{"formula": "ScInTe3", "sg": "No. 156", "xc": "HSE06, on optB86b-vdW's cells", "ΔE_g^HSE06 (in-plane strain ε = +1%) [meV]": 110}